First-principles data

| crystal | space group | system | theory | result |
|---|---|---|---|---|
| indium(III) oxide (In2O3) | Pbcn | F substitutional on O, site 4c at 0 0.96 0.25 | DD-RSH-CAM | transition level above valence band (+1/0) 3.35 eV; transition level below conduction band (+1/0) 0.01 eV |
| (11-20)-oriented MgPbS2 surface | R-3m | 5.8 Å film | DFT-r2SCAN | surface ionization energy 4.45 eV |